DFT results

orthorhombic SiSe2, As substitutional on Se (AsSe) / HSE06 hybrid DFT / ε(+/0) − E_v: 0.54 eV / E_c − ε(+/0): 2.16 eV / ε(0/-) − E_v: 1.61 eV / E_c − ε(0/-): 1.09 eV
WRh2Pt2 (space group C2/m, no. 12) / r2SCAN meta-GGA / tungsten 5d density of states at the Fermi energy per eV per tungsten atom: 0.74 / rhodium 4d density of states at the Fermi energy per eV per rhodium atom: 1.23 / platinum 5d density of states at the Fermi energy per eV per platinum atom: 0.81
WO (space group P-3m1, no. 164) / r2SCAN meta-GGA / formation energy from the elements: -1.40 eV atom⁻¹
PtAsP (space group P21/c) / r2SCAN meta-GGA / number of electrons in occupied 5d states per Pt atom: 8.6 / centroid of the occupied Pt 5d PDOS (E_F = 0): -4.93 eV / number of electrons in occupied 4s states per As atom: 1.7 / centroid of the occupied As 4s PDOS (E_F = 0): -11.70 eV / number of electrons in occupied 4p states per As atom: 3.4 / centroid of the occupied As 4p PDOS (E_F = 0): -4.27 eV
Fr2LiCeBr6 (space group Fm-3m, no. 225) / r²SCAN+U / highest NQR transition frequency for Br: 29.0 MHz
CrCoCuIn (space group P4/mmm, no. 123), (2,2) superlattice / PET-OMat-S (machine-learned potential) / formation energy from the elements: 0.20 eV atom⁻¹
MgMnO(PO4) (space group Cc, no. 9) / r²SCAN+U (remark: without LO-TO splitting) / highest-frequency Γ mode without LO–TO splitting: 1096 cm^-1
vivianite (Fe3(PO4)2·8H2O) / r²SCAN+U+rVV10 / depth of the other spin channel's band edge below the valence band maximum: 0.00 eV / energy of the other spin channel's band edge above the conduction band minimum: 0.01 eV
AgZn2AlSe4 (space group I-42m, no. 121), T/K = 300 / r2SCAN meta-GGA / 50% quantile of the κ_L-weighted phonon frequency distribution: 27 cm^-1 / 90% quantile of the κ_L-weighted phonon frequency distribution: 89 cm^-1
2H-MoS2 (space group P63/mmc), Bi on S's site / HSE06 hybrid DFT / zero-phonon line for electron capture in charge state 0: 1.21 eV / Franck-Condon shift d_FC for capture of an electron by a center of charge 0: 0.09 eV / average phonon energy for electron capture in charge state 0: 25 meV / lower bound on the electron–phonon coupling strength (Huang–Rhys S) for electron capture at defect charge 0: 3.5 / classical electron capture barrier for charge state 0: 3.52 eV / emission maximum assuming radiative electron capture by a center of charge 0: 1.12 eV
CoAsS(120) (Pca21)/BaTiO3(11-20) (R3m) / r²SCAN+rVV10 / work of separation: 0.818 J m-2 / minimum interfacial distance: 1.87 Å / interface dipole Δ: 0.795 eV
BaWO4 (space group P21/c) / r2SCAN meta-GGA / formation energy from the elements: -2.84 eV atom⁻¹; vs expt.: BaWO4 (I41/a): formation enthalpy -402 kcal/mol (298 K)
ZnIn2SeS3 (space group P1), electrons / r²SCAN with spin–orbit coupling / Seebeck coefficient (1e+18 cm⁻³ doping, 600 K): -382 μV K⁻¹ / Seebeck coefficient (1e+19 cm⁻³ doping, 600 K): -194 μV K⁻¹ / Seebeck coefficient (1e+20 cm⁻³ doping, 600 K): -64 μV K⁻¹
Sr2LaBiO6 (space group R-3, no. 148), hole transport / HSE06 with spin–orbit coupling / Seebeck coefficient (1e+18 cm⁻³ doping, 300 K): 701 μV K⁻¹ / Seebeck coefficient (1e+19 cm⁻³ doping, 300 K): 503 μV K⁻¹ / Seebeck coefficient (1e+20 cm⁻³ doping, 300 K): 309 μV K⁻¹ / Seebeck coefficient (1e+21 cm⁻³ doping, 300 K): 136 μV K⁻¹
Na5AuO2Se (space group P4/mmm, no. 123) / r2SCAN meta-GGA / energy above hull (E_hull): 0.0 meV/atom / crystal binding energy relative to isolated atoms: 3.13 eV atom⁻¹ / theoretical density: 3.92 g/cm³ / formation energy E_f calculated with spin–orbit coupling (SOC): -1.235 eV atom⁻¹
Zn4S2SeTe (space group I-4, no. 82) / DFT (PBEsol) / harmonic average of the effective mass of holes over crystal directions: 0.305 m0 / median optical excitation energy: 5.239 eV